N-type conduction in Cd1 O5 Se2 (#15) was studied in r²SCAN + SOC, where its Seebeck coefficient at 900 K (doping 1e+18 per cm³) equals -713 μV/K, its Seebeck coefficient at 900 K (doping 1e+19 per cm³) equals -515 μV/K, its Seebeck coefficient at 900 K (doping 1e+20 per cm³) equals -319 μV/K and its Seebeck coefficient at 900 K (doping 1e+21 per cm³) equals -135 μV/K. Co1 Ge1 Ru1 Ti1 (#216) was studied in r²SCAN, where its electrons per atom (filled shells, Ti 3d) equals 2.9, its band centre from the Fermi level (filled shells, Ti 3d) equals -2.73 eV, its electrons per atom (filled shells, Co 3d) equals 7.9, its band centre from the Fermi level (filled shells, Co 3d) equals -2.45 eV, its electrons per atom (filled shells, Ru 4d) equals 7.5 and its band centre from the Fermi level (filled shells, Ru 4d) equals -2.97 eV. Cl5 In2 Pr1 (#62) was studied in r²SCAN+rVV10, where its mean phonon frequency (Pr) equals 111 cm-1, its mean phonon frequency (In) equals 52 cm-1 and its mean phonon frequency (Cl) equals 142 cm-1. The (011) surface plane of Ag1 Se2 Y1 (#19) (top layer Ag, then Se, from the bulk band edges) was studied in r²SCAN, where its surface ionization energy equals 5.48 eV. MgNi3N (Pm-3m) was studied in r²SCAN, where its reflectance (450 nm) equals 47 %, its reflectance (550 nm) equals 36 %, its reflectance (633 nm) equals 42 % and its reflectance (650 nm) equals 43 %. Within r²SCAN, Mg3NpN4 (I4/mmm) is found to have an energy above hull of 0.0 meV/atom, a cohesive energy of 4.83 eV/atom, a density of 6.77 g/cm³ and a formation energy with spin-orbit coupling of -1.272 eV/atom. Within r²SCAN+rVV10, ScZrTe3 (C2/m) is found to have a mean Bader charge (Sc) of 1.62 e, a mean Bader charge (Zr) of 1.69 e and a mean Bader charge (Te) of -1.10 e. Ir6 Rh1 Sc1 (#225) was studied in r²SCAN, where its elastic constant (C11) equals 499 GPa, its elastic constant (C12) equals 214 GPa and its elastic constant (C44) equals 228 GPa. Within r²SCAN+rVV10, CaO(100) (Fm-3m)/TiS2(0001) (P-3m1) is found to have a work of separation of 0.499 J/m², a shortest distance across of 3.04 Å and an interface dipole of -1.57 eV. The Ga–F complex (Ga_Mg–F_O) in rock-salt MgO was studied in HSE06 (remark: shallow levels aren't counted), where its highest stable charge equals 2 e and its lowest stable charge equals 0 e. Within HSE06, Cl on O's site in AsO2 (Pnma) (site 4c at 0.25 0.25 0.06) is found to have a transition level above valence band (+1/-1) of 3.19 eV and a transition level below conduction band (+1/-1) of 2.34 eV. Within r²SCAN, Ca1 Ce1 Pt4 (#216) is found to have a formation energy of -1.09 eV/atom. Al2 B2 In1 P1 Sb4 (#44) was studied in LAK, where its hole mass (harmonic mean over directions) equals 0.194 m_e. The (100) surface of PtVO4 (I41md) was studied in r²SCAN+U+rVV10, where its surface energy equals 1.19 J/m2. Within MGGAC, Al2 Ga2 Lu1 N5 (#160) is found to have a mean electron effective mass of 0.27 m_e. the RuS2(100) (Pa-3)/Si(110) (Fd-3m) interface, fit 2 was studied in r²SCAN+rVV10 with HSE06 band edges, where its valence offset (film less substrate) equals -1.14 eV and its conduction offset (film less substrate) equals -0.504 eV. Within HSE06, the (10-11) surface plane of B1 O3 P1 Sr3 (#194) (top layer half a layer of P, then Sr, from the bulk band edges) is found to have a surface electron affinity of 0.34 eV. Within PBE0, the Si–La complex (Si_Hf–La_Hf) in Hf1 O4 Si1 (#141) (remark: the host may rearrange around Si_Hf(+2)) is found to have a binding energy (positive if they attract) (La_Hf(0) + Si_Hf(+2) → La_Hf–Si_Hf(+2)) of 0.79 eV. Within r²SCAN, the (001) surface of SrMg2Pt (Cmcm) (ending in Mg over SrPt) is found to have a work function of 3.24 eV. Ba8In2Al (Immm) was studied in r²SCAN, where its magnetisation equals 0.028 T and its spin polarisation at Fermi level equals 22 %. Co1 Ga3 Y2 (#8) was studied in HSE06, where its formation energy equals -0.51 eV/atom. ordered Sr0.5Ca0.5Ga2 (#44) was studied in r²SCAN, where its formation energy equals -0.56 eV/atom. glassy Zr-La-Y-O (cation ratio Zr:La:Y = 47:28:25) was studied in r²SCAN with HSE06's shift (remark: a learned potential made the glass), where its calculated Tauc gap equals 5.202 eV and its refractive index at 633 nm equals 2.100. Within GGA-PBEsol, Al1 Bi1 O4 (#65) is found to have a lowest optical phonon at the zone centre (negative if imaginary) of 103.8 cm⁻¹. Within r²SCAN, FrTl2In (P21/m) is found to have a unscreened plasma energy of free electrons of 3.82 eV, a least unscreened plasma energy over polarisations of 1.04 eV, a lowest plasmon of 7.90 eV, a plasmonic quality −ε1/ε2 at 633 nm of 0.09 and a sunlight absorbed by an opaque piece of 40 %. Ga1 N1 Ti2 (#194) (partner: MgO(001)) was studied in r²SCAN+rVV10, where its work of adhesion to MgO(001) by r2SCAN+rVV10 equals 1.34 J/m² and its wetting ratio with MgO(001) by r2SCAN+rVV10 equals 0.28. Within r²SCAN+rVV10 with HSE06 band edges, interstitial S in Sb2S3 (C2/m) (in the growth that favours it most) (remark: further charges may be stable) is found to have a formation energy with Fermi level at valence band top (charge +2) of 0.31 eV, a formation energy with Fermi level at valence band top (charge 0) of 1.47 eV and a formation energy with Fermi level at valence band top (charge -2) of 2.92 eV. Within r²SCAN+rVV10 shifted to the HSE06 gap, Cd1 Cs2 P2 Zn1 (#72) is found to have a refractive index at long wavelengths of 2.80, an electronic permittivity of 7.85, a refractive index at 589 nm of 3.27, a birefringence at long wavelengths of 0.238, a birefringence at 589 nm of 0.488 and an onset of direct absorption at 1 per μm of 1.84 eV. single-layer WS2 on a Mo(111) electrode was studied in r²SCAN+rVV10, where its unrelaxed work of separation equals 1.545 J/m², its spacing equals 1.998 Å, its work function of the contact equals 3.998 eV and its change of vacuum level on adding the sheet equals 0.478 eV. Within r²SCAN+rVV10, H12 N3 O7 P1 (#161) is found to have an electrons per atom (filled shells, N 2p) of 3.6, a band centre from the valence band top (filled shells, N 2p) of -7.47 eV, an electrons per atom (filled shells, H 1s) of 0.4, a band centre from the valence band top (filled shells, H 1s) of -7.28 eV, an electrons per atom (filled shells, P 3p) of 1.1 and a band centre from the valence band top (filled shells, P 3p) of -4.41 eV. Mo2 V5 (#12) was studied in r²SCAN, where its width of hyperbolic range equals 0.00 eV and its mean interband ε2 from 800 to 2500 nm equals 51. Br2 Cl6 Os1 (#14) was studied in r²SCAN+rVV10 shifted to the HSE06 gap, where its calculated onset above band gap equals 0.23 eV, its onset of direct absorption at 10 per μm equals 2.06 eV, its direct absorption at 589 nm equals 12 per μm and its efficiency of an ideal solar cell 0.5 μm thick by direct absorption equals 25.1 %.